Calculated properties

Q: What does r²SCAN give for SrHCl₃ in P2₁/c, no. 14?
A: The B/G ratio is 2.49, the vl is 3.95 km s⁻¹, the shear sound velocity is 2.02 km s⁻¹, the average elastic wave velocity vm is 2.27 km s⁻¹, the Debye temperature (ΘD) is 234 K and the minimum phonon thermal conductivity is 0.54 W/m·K.

Task: estimate the r²SCAN result for MnSc₂Si₂ in P4/mbm, no. 127 (remark: metallic, and in good metals electrons carry most of the heat).
Answer: B/G ratio 1.20, vl 7.27 km s⁻¹, shear sound velocity 4.57 km s⁻¹, average elastic wave velocity vm 5.03 km s⁻¹, Debye temperature (ΘD) 580 K and minimum phonon thermal conductivity 1.4 W/m·K

Task: estimate the r²SCAN result for NiPdGa in Pnma (remark: metallic, and in good metals electrons carry most of the heat).
Answer: B/G ratio 3.52, vl 4.90 km s⁻¹, shear sound velocity 2.22 km s⁻¹, average elastic wave velocity vm 2.50 km s⁻¹, Debye temperature (ΘD) 316 K and minimum phonon thermal conductivity 0.93 W/m·K

Q: What does r2SCAN+rVV10 give for C₁₃H₁₆AgBrN₂ in P-1, no. 2?
A: The B/G ratio is 2.36, the vl is 2.88 km s⁻¹, the shear sound velocity is 1.50 km s⁻¹, the average elastic wave velocity vm is 1.67 km s⁻¹, the Debye temperature (ΘD) is 230 K and the minimum phonon thermal conductivity is 0.70 W/m·K.

Q: What does r²SCAN give for Ni₂MnTa in P4/mmm, no. 123 (remark: metallic, and in good metals electrons carry most of the heat)?
A: The B/G ratio is 1.97, the vl is 5.37 km s⁻¹, the shear sound velocity is 2.96 km s⁻¹, the average elastic wave velocity vm is 3.29 km s⁻¹, the Debye temperature (ΘD) is 423 K and the minimum phonon thermal conductivity is 1.2 W/m·K.

Q: What does r²SCAN give for magnesium iron hydride in Fm-3m, no. 225?
A: The B/G ratio is 1.27, the vl is 7.82 km s⁻¹, the shear sound velocity is 4.85 km s⁻¹, the average elastic wave velocity vm is 5.34 km s⁻¹, the Debye temperature (ΘD) is 826 K and the minimum phonon thermal conductivity is 2.6 W/m·K.

Task: estimate the r²SCAN result for Pt₃NbCa₂Ge₄ in P-4m2, no. 115 (remark: metallic, and in good metals electrons carry most of the heat).
Answer: B/G ratio 3.57, vl 4.23 km s⁻¹, shear sound velocity 1.91 km s⁻¹, average elastic wave velocity vm 2.15 km s⁻¹, Debye temperature (ΘD) 240 K and minimum phonon thermal conductivity 0.63 W/m·K

Task: estimate the r2SCAN+rVV10 result for C₁₅H₁₀KNO₅ in P2₁, no. 4.
Answer: B/G ratio 2.69, vl 4.49 km s⁻¹, shear sound velocity 2.24 km s⁻¹, average elastic wave velocity vm 2.51 km s⁻¹, Debye temperature (ΘD) 351 K and minimum phonon thermal conductivity 1.1 W/m·K

Task: estimate the r²SCAN result for GaNi₉Si₂ in P4/mmm, no. 123 (remark: metallic, and in good metals electrons carry most of the heat).
Answer: B/G ratio 2.03, vl 6.64 km s⁻¹, shear sound velocity 3.62 km s⁻¹, average elastic wave velocity vm 4.04 km s⁻¹, Debye temperature (ΘD) 548 K and minimum phonon thermal conductivity 1.6 W/m·K

Task: estimate the r²SCAN result for Ba3ZnIr2O9 in P63/mmc.
Answer: B/G ratio 2.55, vl 4.82 km s⁻¹, shear sound velocity 2.45 km s⁻¹, average elastic wave velocity vm 2.74 km s⁻¹, Debye temperature (ΘD) 342 K and minimum phonon thermal conductivity 0.95 W/m·K

Task: estimate the r²SCAN result for CaCo4Sn4Ge2 in I-42m (remark: metallic, and in good metals electrons carry most of the heat).
Answer: B/G ratio 1.91, vl 5.01 km s⁻¹, shear sound velocity 2.78 km s⁻¹, average elastic wave velocity vm 3.10 km s⁻¹, Debye temperature (ΘD) 356 K and minimum phonon thermal conductivity 0.88 W/m·K

Task: estimate the r²SCAN result for Ga₃ZnY₃ in C2/m, no. 12 (remark: metallic, and in good metals electrons carry most of the heat).
Answer: B/G ratio 1.41, vl 5.03 km s⁻¹, shear sound velocity 3.04 km s⁻¹, average elastic wave velocity vm 3.36 km s⁻¹, Debye temperature (ΘD) 357 K and minimum phonon thermal conductivity 0.79 W/m·K